Crystal & Symmetry & Method & N(E_F) [per eV per atom] \\
\hline
Y8IrGe3Te4 & R-3m & r2SCAN+rVV10 & 0.39 \\
La2CoRuSi2 & P-4m2 & r2SCAN & 0.37 \\
YAuAl2 & Cmcm & r2SCAN & 0.26 \\
Sc3CoSi2 & Pnma & r2SCAN & 0.48 \\
Ca2ScZrO6 & P2_1/c & r2SCAN & 0.69 \\
BiGaAsO6 & P-31c & r2SCAN & 0.22 \\
Ag5GeTe6 & C2/m & r2SCAN+rVV10 & 0.49 \\
ZrNi4Cd & F-43m & r2SCAN & 0.59 \\
MgPdAu4 & C2/m & r2SCAN & 0.28 \\
Zr5CoBi3 & P63/mcm & r2SCAN & 0.64 \\
Ti2RhGa & F-43m & r2SCAN & 0.61 \\
Pd3Ag & Cmmm & r2SCAN & 0.98 \\